DFT results

orthorhombic SnPtSe (Pca21), H_i center, defect formation energy minimized over growth conditions | r2SCAN with HSE06 band edges | charge-state +1 formation energy (EF at the VB maximum) 1.04 eV | charge-state 0 formation energy (EF at the VB maximum) 1.68 eV
CsW2O6 (I41/amd) | r2SCAN+U | plasma frequency 0.39 eV | RMS Fermi velocity 1.23 ×10⁵ m/s | λ × ρ0 475 ×10⁻¹⁶ Ω m² | lowest free-carrier plasma energy 0.30 eV | highest plasma frequency ωp in any direction 0.42 eV | product of bulk resistivity and mean free path (ρ0λ) along the optimal axis 377 ×10⁻¹⁶ Ω m²
cubic BiSn2In (Fm-3m) | DFT-HSE06 | calculated VBM–CBM gap 0.0 eV
orthorhombic Ga2CuAu4 (Pbam) | DFT-r2SCAN | cell volume per atom 17 Å^3/atom